Simulation summary

crystal, space group, system, theory, remark, result
FeCr2O8(NO2), C2/m, -, r2SCAN+U+rVV10, -, "3d orbital population per Fe atom (occupied states) 5.6; iron 3d band centre (filled states only, valence band top at zero) -5.65 eV; 3d orbital population per Cr atom (occupied states) 3.9; chromium 3d band centre (filled states only, valence band top at zero) -3.76 eV; 2p orbital population per N atom (occupied states) 2.2; nitrogen 2p band centre (filled states only, valence band top at zero) -11.42 eV"
ZrIr2, Fd-3m, -, r2SCAN, -, heat of formation -0.74 eV/atom
Sr3TiMo2O9, C2, -, r2SCAN+U, -, energy above the convex hull 9 meV/atom; theoretical density 5.67 g/cm3
Tl5ScSe4, C2/m, -, r2SCAN+rVV10, -, energy above the convex hull 31 meV/atom; E_coh 3.49 eV/atom; theoretical density 7.85 g/cm3; heat of formation with spin-orbit effects included -0.754 eV/atom
In2Ga2PAs3, R3m, +3% biaxial strain in the (10-10) plane, optPBE-vdW, -, lowest Γ-point phonon frequency excluding acoustic modes (imaginary reported as negative) 36.97 1/cm
SrRh2SiGe, I4mm, -, PBEsol, -, heat of formation -0.89 eV/atom
La2CrO2Se2, P-1, -, r2SCAN shifted to the HSE06 gap, -, "theoretical onset energy in excess of the band gap E_g 0.12 eV; E_onset (direct absorption, α = 10/μm) 2.59 eV; 589 nm absorption coefficient due to k-conserving transitions 0.00 per μm; limiting efficiency of a 0.5-micrometre-thick solar cell based on the direct absorption spectrum 17.5 %"
TiNi7BeGa3, P2/m, -, r2SCAN, -, average volume per atom 11.4 Å^3/atom
Bi3ScO7, C2221, hole carriers, r2SCAN+SOC, "The undoped crystal's own electrons and holes change the coefficient by 10 μV/K or more up to 10²⁰ per cm³ at 300 K, up to 10²¹ at 600 K and up to 10²¹ at 900 K, and the second set's often at heavier doping and lower temperature too. Those values, of which some even have their sign reversed, hang on the overlap, and on giving electrons and holes the same relaxation time. r2SCAN can close a real gap. HSE06 gives these bands a gap of 0.12 eV", (PF/τ)_max (300 K) 13 ×10¹⁰ W/(m K² s); (PF/τ)_max (600 K) 15 ×10¹⁰ W/(m K² s); (PF/τ)_max (900 K) 7.2 ×10¹⁰ W/(m K² s)
P63/mmc Na3As(10-11) on I4/mmm Ba2ZrS4(001), -, -, r2SCAN+rVV10, -, interfacial work of separation 0.650 J/m^2; shortest distance across the interface 2.73 Å; interfacial dipole shift -0.511 eV
SrB2S4, R-3, +1% (0001) biaxial strain, HSE06, -, theoretical lowest direct band-gap energy E_dir 4.028 eV; hole effective mass (harmonic mean over directions) 1.917 m0; energy relative to the unstrained structure 1.303 meV/atom; mean in-plane stress σ_∥ (positive = tensile) 0.936 GPa
MnCdZn2, I4/mmm, -, HSE06, -, theoretical energy gap 0.00 eV
Pb4Zr3TiO12, P1, -, r2SCAN, -, energy above the convex hull 35 meV/atom; E_coh 6.02 eV/atom; theoretical density 7.92 g/cm3; heat of formation with spin-orbit effects included -2.597 eV/atom
TiV3, Fm-3m, -, r2SCAN, -, 3d orbital population per Ti atom (occupied states) 3.0; E_F-referenced center of mass of the occupied Ti 3d partial DOS -1.56 eV; 3d orbital population per V atom (occupied states) 3.9; E_F-referenced center of mass of the occupied V 3d partial DOS -1.62 eV
ZnV3O8, Iba2, at 600 K, r2SCAN+U, -, heat-carrier mean free path (median) 7.3 nm; κ-weighted median phonon speed 3.0 km s⁻¹; median phonon lifetime (heat-carrying modes) 2.6 ps
Hf3Rh5, Pbam, -, r2SCAN, -, elastic stiffness constant C11 324 GPa; elastic stiffness constant C12 137 GPa; elastic stiffness constant C13 160 GPa; elastic stiffness constant C22 317 GPa; elastic stiffness constant C23 185 GPa; elastic stiffness constant C33 280 GPa